Calculated properties

## TiO2 (P6422)
MACE-MPA-0+D3(BJ) (machine-learned potential) results
cell volume (Z = 3): 179.7 Å³

## Cu₅Ni (P2/m, No. 10)
HISS results
unit cell volume: 69.62 Å³
number of formula units Z: 1
volume per atom: 11.60 Å³

## Ru₂CaSb₂ (I4/mmm, No. 139)
PBEsol results
conventional cell volume (Z = 2): 212.7 Å³

## NbLa₂NaO₆ (R3, No. 146)
optB88-vdW results
unit cell volume (hexagonal axes, 30 atoms): 430.2 Å³

## Hf3Si2 (P4/mbm)
r2SCAN results
unit cell volume: 179.6 Å³
number of formula units Z: 2

## Ga₂Fe₃ (R-3m, No. 166)
r2SCAN results
unit cell volume (hexagonal axes): 411.0 Å³
number of formula units Z: 6

## Heusler SnNi₂Hf
rSCAN results
unit-cell volume: 240.3 Å³
number of formula units Z: 4

## LaSi (Cmcm)
MACE-MPA-0 (machine-learned potential) results
unit cell volume (16 atoms): 404.8 Å³

## Cs6OTe2 (P-3m1)
r2SCAN+D3(BJ)-ATM results
conventional cell volume: 378.2 Å³
number of formula units Z: 1
volume per atom: 42.02 Å³

## InScSe₂ (R3m, No. 160)
MACE-MPA-0 (machine-learned potential) results
unit-cell volume (hexagonal axes): 311.9 Å³
number of formula units Z: 3
volume per atom: 25.99 Å³

## W₂Hf (P6₃/mmc, No. 194)
PBEsol results
unit-cell volume: 214.9 Å³
number of formula units Z: 4
volume per atom: 17.91 Å³

## Sn₃CuAu₂ (P6₃/mmc, No. 194)
PBEsol results
unit-cell volume: 252.6 Å³
number of formula units Z: 2

## Ni₂Ba₃O₆ (I4/mmm, No. 139)
r2SCAN+U results
unit-cell volume (22 atoms): 334.0 Å³

## Al₄Mo (Cm, No. 8)
r2SCAN results
unit cell volume (Z = 6): 474.1 Å³
volume per atom: 15.80 Å³

## SnCu₄P₁₀ (R3m, No. 160)
LDA results
cell volume (hexagonal axes, 45 atoms): 770.1 Å³

## NiLa₆Te₂ (P-62m, No. 189)
r2SCAN+rVV10 results
cell volume V (Z = 1): 272.1 Å³
volume per atom: 30.23 Å³

## PbRb₂I₂Br₂ (I4/mmm, No. 139)
r2SCAN+rVV10 results
unit cell volume: 621.9 Å³
number of formula units Z: 2

## ReGaO₅ (P2₁2₁2₁, No. 19)
r2SCAN results
conventional cell volume: 463.4 Å³
number of atoms in the cell: 28
volume per atom: 16.55 Å³

## TlPd₃ (Pm-3m, No. 221)
PBE results
unit-cell volume (4 atoms): 68.20 Å³

## lanthanum bromide (LaBr₃) (P6₃/mmc, No. 194)
PBEsol results
cell volume V: 223.3 Å³
number of formula units Z: 2

## Cd3Be3S2Se4 (P3m1)
vdW-DF3-opt1 results
conventional cell volume: 252.8 Å³
number of formula units Z: 1

## Mo₆AuSe₈ (R-3, No. 148)
r2SCAN results
cell volume (hexagonal axes, 45 atoms): 949.5 Å³
volume per atom: 21.10 Å³

## YbRbSe₂ (P6₃/mmc, No. 194)
r2SCAN results
unit cell volume (Z = 2): 236.3 Å³

## Zr₃HfY₄Sb₄ (C2/m, No. 12)
SevenNet-0 (machine-learned potential) results
cell volume V: 610.0 Å³
number of formula units Z: 2

## indium tantalate (InTaO₄) (Pnc2, No. 30)
MACE-MPA-0 (machine-learned potential) results
volume of the unit cell: 149.9 Å³
number of formula units Z: 2

## gallium monoxide (GaO) (Immm, No. 71)
PBEsol results
unit cell volume: 107.6 Å³
number of atoms in the cell: 8

## RbIBrCl (R3m)
PBEsol results
cell volume (hexagonal axes): 416.1 Å³
number of atoms in the cell: 12

## PbTiBa₂O₆ (P4/mmm, No. 123)
r2SCAN results
cell volume: 143.0 Å³
number of formula units Z: 1

## Ga₅N₃PAs (Imm2, No. 44)
PBEsol results
volume of the unit cell: 295.9 Å³
number of formula units Z: 2

## La3BiO6 (R-3)
r2SCAN results
unit cell volume (hexagonal axes, 60 atoms): 1088 Å³

## Cu4Mg8Al3GeSe16 (P-42m)
r2SCANh results
unit cell volume: 1544 Å³
number of atoms in the cell: 64

## Y3Te2Se2 (C2/m)
PBEsol results
volume of the unit cell: 396.0 Å³
number of formula units Z: 2